Simulation summary

* trigonal HfNb2Ir9 in P-3m1, no. 164: GGA-PBEsol volume of the conventional unit cell (Z = 1) 177.2 Å³
* rhombohedral Mg2SnSiO6 in R3, no. 146: r²SCAN volume of the conventional unit cell (hexagonal axes) 298.4 Å³, number of formula units Z 3
* hexagonal magnesium ditelluride (MgTe2) in P63/mmc, no. 194: PBEsol+D3(BJ) volume of the conventional unit cell (Z = 2) 184.8 Å³
* orthorhombic HfPd6Zn5 in Cmmm, no. 65: GGA-PBEsol cell volume V (Z = 2) 344.6 Å³
* orthorhombic NaPb4S5 in Immm, no. 71: r2SCAN+rVV10 unit-cell volume (20 atoms) 497.0 Å³
* Ta2Co2Al in P4/mbm: r²SCAN conventional cell volume 142.3 Å³, number of atoms in the cell 10
* galena (lead sulfide): GGA-PBEsol conventional cell volume 205.1 Å³, number of atoms in the cell 8
* GaAs in R-3m: r²SCAN conventional cell volume (hexagonal axes) 277.4 Å³, number of atoms in the cell 12
* trigonal Pd2CuAl3 in P-3m1, no. 164: EAM (force field) volume of the unit cell (Z = 1) 92.97 Å³
* monoclinic lutetium oxyhydroxide (LuO(OH)) in P21/m, no. 11: r²SCAN unit-cell volume (8 atoms) 82.64 Å³, volume per atom 10.33 Å³
* BaAsO3 in Fm-3m: r²SCAN volume of the unit cell (Z = 8) 523.2 Å³
* trigonal Nb4S6SeTe in P3m1, no. 156: GFN1-xTB (tight binding) cell volume V 193.0 Å³, number of formula units Z 1, volume per atom 16.09 Å³
* V6SnSb in Pm-3: r²SCAN cell volume V (Z = 1) 119.1 Å³
* RbLiHgSe2 in I-4m2: PET-OMAD-S (machine-learned potential) unit cell volume (10 atoms) 260.1 Å³
* monoclinic C13H9F4I2NOS in P21, no. 4: r2SCAN+rVV10 cell volume (Z = 2) 793.0 Å³
* trigonal HfSiCSn in P3m1, no. 156: MACE-MPA-0 (machine-learned potential) unit cell volume 145.0 Å³, number of formula units Z 2
* orthorhombic MnVO3 in Pna21, no. 33: r²SCAN volume of the conventional unit cell (40 atoms) 434.0 Å³
* Cr3Fe3Ni2C2 in P-4m2: GGA-PBEsol (remark: doubtful) unit-cell volume (Z = 1) 103.8 Å³, volume per atom 10.38 Å³
* hexagonal CaGaAsO in P63mc, no. 186: r²SCAN volume of the unit cell 150.9 Å³, number of atoms in the cell 8, volume per atom 18.86 Å³
* monoclinic AgSn2Sb3 in Cc, no. 9: GGA-PBEsol conventional cell volume (Z = 4) 802.6 Å³
* tetragonal Y4Ir2AgAuC2 in I4/mmm, no. 139: GGA-PBEsol unit-cell volume 375.8 Å³, number of formula units Z 2, volume per atom 18.79 Å³
* tetragonal Na3Pd in I4/mmm, no. 139: HSE unit cell volume 189.2 Å³, number of atoms in the cell 8, volume per atom 23.65 Å³
* tetragonal ZrAsP in P4/nmm, no. 129: PET-OMat-S (machine-learned potential) cell volume (6 atoms) 107.5 Å³
* orthorhombic dicopper tin trisulfide (Cu2SnS3) in Imm2, no. 44: HSE03 cell volume 244.8 Å³, number of formula units Z 2